Simulation summary

When O13P3Sn3 (space group No. 11) is calculated with r2SCAN meta-GGA, the Sn 5s orbital occupancy per atom is 0.8, the DOS-weighted average of E − EF over occupied Sn 5s states is -8.65 eV, the Sn 5p orbital occupancy per atom is 0.9, the DOS-weighted average of E − EF over occupied Sn 5p states is -7.67 eV, the P 3p orbital occupancy per atom is 1.0 and the DOS-weighted average of E − EF over occupied P 3p states is -7.96 eV.
We ran PET-OMat-S (machine-learned potential) on Hf3ZrBi2P2 (space group P3m1) and found that its atomic volume is 22 Å3/atom.
When columbite-type MgO6V2 (600 K) is calculated with r2SCAN meta-GGA, the frequency ω at which the normalized cumulative κL of 100 nm grains reaches 50% is 99 cm^-1 and the frequency ω at which the normalized cumulative κL of 100 nm grains reaches 90% is 349 cm^-1.
We ran r2SCAN meta-GGA on O2Pb (space group No. 12) (pressure: 6 GPa) and found that its lowest optical phonon frequency at Γ (imaginary shown as negative) is 79.12 cm^-1.
When a nickel-on-copper substitution (NiCu) in Cu2Ga2SSe3 (space group No. 5) (at the chemical potential limit most favorable to the defect) is calculated with r²SCAN with HSE06 band edges, the energy of defect formation with the Fermi level at the gap centre is 0.47 eV.
When In4SSe2Te (space group No. 8) is calculated with rVV10, the atomic volume is 31 Å3/atom.
We ran r²SCAN with HSE06 band edges on S on O's site in SrTe3O8 (space group P42/m) (site 8k at 0.19 0.59 0.19, in the growth that favours it most) (remark: further charges may be stable) and found that its formation energy E_f of the defect with charge +2 for a Fermi level at the top of the valence band is 2.98 eV, its formation energy E_f of the defect with charge +1 for a Fermi level at the top of the valence band is 3.97 eV and its formation energy E_f of the defect with charge 0 for a Fermi level at the top of the valence band is 4.94 eV.
When TeSe2 (space group C2) is calculated with r²SCAN+rVV10, the shortest Se–Se distance is 2.43 angstrom and the nearest-neighbour bond length d(Te–Se) is 2.61 angstrom.
When Fe3Ni on amorphous HfO2 is calculated with r2SCAN meta-GGA (remark: a learned potential made the glass), the metal work function after separation from the dielectric is 4.148 eV and the work per unit area to separate the interface without relaxation is 2.058 J/m2.
When the 121Sb Mössbauer parameters of AuNiSb4 (space group No. 14) is calculated with r2SCAN meta-GGA, the mean IS (vs. InSb) is -1.44 mm/s.
When Ga3Tb (space group No. 194) is calculated with r2SCAN meta-GGA, the average partial charge on terbium by Bader partitioning is 1.45 e and the average partial charge on gallium by Bader partitioning is -0.48 e.
We ran r2SCAN meta-GGA on SrAu2P4 (space group Fddd) (at 300 K) and found that its lattice thermal conductivity along the a axis within a single 100 nm grain is 2.9 W/mK, its lattice thermal conductivity along the b axis within a single 100 nm grain is 3.1 W/mK and its single-grain lattice thermal conductivity κl (c axis, 100 nm grain) is 0.50 W/mK.
We ran r2SCAN meta-GGA on AsBa2OPZn2 (space group No. 8) and found that its hole effective mass along the b axis is 0.28 mₑ, its effective mass of holes at 3° to the ab-plane normal is 1.3 mₑ and its hole effective mass at 3° from the a axis is 2.3 mₑ.
We ran r2SCAN meta-GGA on Ti5Al2Sb (space group I4/mcm) and found that its formation energy per atom is -0.4 eV atom⁻¹.
When V8Pd (space group I4/mmm) is calculated with MACE-MPA-0 (machine-learned potential), the bulk elastic modulus is 187 GPa.
We ran r²SCAN+U on Fe2O5P (space group No. 15) (300 K) and found that its lattice thermal conductivity (κl) along [100] is 4.9 W/mK, its lattice thermal conductivity along the b axis is 4.5 W/mK and its c-axis phonon thermal conductivity kph is 3.9 W/mK.